Computed values

MACE-MPA-0 (machine-learned potential) gives Mn3SiC (I4/mcm) a unit cell volume of 208.1 Å³ and a number of atoms in the cell of 20.
HSE06+D3 gives AgCu2AsS4 (I-42m) a unit cell volume of 301.3 Å³ and a number of formula units Z of 2.
PET-OMat-S (machine-learned potential) predicts that HfZr3C3N (R3m) has a unit cell volume (hexagonal axes, Z = 3) of 305.5 Å³.
r2SCAN predicts that MgHfAs2 (R-3m) has a unit cell volume (hexagonal axes, 12 atoms) of 246.2 Å³ and a volume per atom of 20.52 Å³.
r2SCAN gives AlCr2VS6 (R3) a unit cell volume (hexagonal axes) of 517.8 Å³, a number of formula units Z of 3 and a volume per atom of 17.26 Å³.
HSE06 gives PbCdSe2 (P4/nmm) a unit cell volume of 211.7 Å³ and a number of formula units Z of 2.
PBEsol predicts that YSc4N5 (Immm) has a unit cell volume (Z = 2) of 236.6 Å³.
PET-OMAD-S (machine-learned potential) gives CuInGeSe4 (C2) a unit cell volume (Z = 2) of 348.9 Å³.
PET-OMat-S (machine-learned potential) predicts that CsAgO (I4/mmm) has a unit cell volume (Z = 8) of 679.7 Å³.
r²SCAN+rVV10 gives 3R-MoSeS (R3m) a unit cell volume (hexagonal axes) of 173.0 Å³, a number of formula units Z of 3 and a volume per atom of 19.22 Å³.
SevenNet-l3i5 (machine-learned potential) predicts that InAlN2 (P3m1) has a unit cell volume of 53.19 Å³ and a number of atoms in the cell of 4.
MACE-MPA-0 (machine-learned potential) predicts that SrPbHf2S6 (Imm2) has a unit cell volume (20 atoms) of 477.1 Å³.
PBEsol predicts that MgAlInSiO6 (R3) has a unit cell volume (hexagonal axes) of 290.0 Å³, a number of formula units Z of 3 and a volume per atom of 9.667 Å³.
r2SCAN predicts that Mg3Pd3Zn2 (Immm) has a unit cell volume (16 atoms) of 245.6 Å³ and a volume per atom of 15.35 Å³.
r2SCAN gives Ag3Nb4O12 (P-1) a unit cell volume (Z = 1) of 250.0 Å³.
PBEsol predicts that ScRhPtSn (I-4m2) has a unit cell volume (Z = 2) of 132.3 Å³.